When Va_Ge in Mg2GeSe4 (Pnma) (Δμ at the growth limit of lowest defect ΔH_f) is calculated with r2SCAN with HSE06 band edges (remark: further charges may be stable), the defect formation energy of the -4 charge state for E_F at the valence band edge is 10.34 eV.

We ran r2SCAN+rVV10 with HSE06 band edges on Bi_i in Ba2CaBi2 (Cmc2_1) (Δμ at the growth limit of lowest defect ΔH_f) and found that its defect formation energy of the +3 charge state for E_F at the valence band edge is 1.09 eV, its defect formation energy of the +2 charge state for E_F at the valence band edge is 1.06 eV, its defect formation energy of the +1 charge state for E_F at the valence band edge is 1.14 eV, its defect formation energy of the 0 charge state for E_F at the valence band edge is 1.80 eV, its defect formation energy of the -1 charge state for E_F at the valence band edge is 2.48 eV and its defect formation energy of the -2 charge state for E_F at the valence band edge is 4.34 eV.

We ran r2SCAN with HSE06 band edges on Dy_Rb in Rb2SbB3O8 (P2_1/c) (4e site at (0.21, 0.1, 0.42), most favorable growth conditions for the defect) (remark: further charges may be stable) and found that its defect formation energy of the +2 charge state for E_F at the valence band edge is -3.00 eV, its defect formation energy of the +1 charge state for E_F at the valence band edge is 0.30 eV and its defect formation energy of the 0 charge state for E_F at the valence band edge is 2.77 eV.

When Cl_S in α-yttrium sulfide fluoride (Δμ at the growth limit of lowest defect ΔH_f) is calculated with r2SCAN with HSE06 band edges (remark: further charges may be stable), the defect formation energy of the +1 charge state for E_F at the valence band edge is -2.29 eV and the defect formation energy of the 0 charge state for E_F at the valence band edge is -0.04 eV.

We ran r2SCAN with HSE06 band edges on Be on Al's site in MgAl2TiO6 (R3) (site 3a at 0 0 0.21, in the growth that favours it most) and found that its defect formation energy of the 0 charge state for E_F at the valence band edge is 2.39 eV and its defect formation energy of the -1 charge state for E_F at the valence band edge is 3.64 eV.

When Co_Sr in ordered SrSe0.25S0.75 (C2/m) (Wyckoff 4i, x = 0.37, y = 0, z = 0.13, growth conditions giving the defect its lowest formation energy) is calculated with r2SCAN+rVV10 with HSE06 band edges (remark: further charges may be stable), the defect formation energy of the +3 charge state for E_F at the valence band edge is 1.27 eV, the defect formation energy of the +2 charge state for E_F at the valence band edge is 1.43 eV, the defect formation energy of the +1 charge state for E_F at the valence band edge is 1.44 eV, the defect formation energy of the 0 charge state for E_F at the valence band edge is 1.74 eV and the defect formation energy of the -1 charge state for E_F at the valence band edge is 3.74 eV.

We ran r2SCAN with HSE06 band edges on Cu on Ga's site in CuGa3As2Se2 (P-4m2) (site 1d at 0 0 0.5, in the growth that favours it most) (remark: further charges may be stable) and found that its defect formation energy of the 0 charge state for E_F at the valence band edge is 1.30 eV, its defect formation energy of the -1 charge state for E_F at the valence band edge is 1.35 eV and its defect formation energy of the -2 charge state for E_F at the valence band edge is 1.55 eV.

We ran r2SCAN with HSE06 band edges on La_Ca in rocksalt calcium sulphide (Δμ at the growth limit of lowest defect ΔH_f) and found that its defect formation energy of the +1 charge state for E_F at the valence band edge is -2.52 eV and its defect formation energy of the 0 charge state for E_F at the valence band edge is 0.84 eV.